DFT (LDA) predicts that B8 aluminum monophosphide has a unit cell volume of 62.45 Å³ and a number of atoms in the cell of 4.
DFT-PBE predicts that rhodium diarsenide in P2_1/c, No. 14 has a unit cell volume of 214.0 Å³ and a number of atoms in the cell of 12.
DFT-r2SCAN gives trititanium pentaoxide in Cmcm, No. 63 a unit cell volume (Z = 4) of 369.3 Å³ and a volume per atom of 11.54 Å³.
DFT-r2SCAN gives Ca2Ge3O8 in C2/m, No. 12 a unit cell volume of 303.4 Å³, a number of formula units Z of 2 and a volume per atom of 11.67 Å³.
DFT (LDA) predicts that wurtzite GaP in P63mc has a unit cell volume of 78.81 Å³ and a number of formula units Z of 2.
DFT-r2SCAN predicts that FeZr4 in I4/m, No. 87 has a unit cell volume of 205.3 Å³ and a number of atoms in the cell of 10.
DFT-r2SCAN predicts that Cs4IrS4 in C2/m, No. 12 (remark: not the ground state) has a unit cell volume (Z = 2) of 648.1 Å³.
r2SCAN+rVV10 predicts that C7H4AgNO5 in P2_1/c, No. 14 has a unit cell volume of 723.6 Å³ and a number of atoms in the cell of 72.
r2SCAN+rVV10 predicts that C6H10O3 in P-1, No. 2 has a unit cell volume of 306.3 Å³ and a number of atoms in the cell of 38.
vdW-DF3-opt2 gives AuLaS2 in R-3m, No. 166 a unit cell volume (hexagonal axes, Z = 3) of 369.1 Å³.
r2SCAN+U gives Cr3Li2MgO24S6 in P1, No. 1 a unit cell volume of 448.2 Å³ and a number of atoms in the cell of 36.
r2SCAN+U gives BaO9V4 in P2/c, No. 13 a unit cell volume of 336.6 Å³ and a number of formula units Z of 2.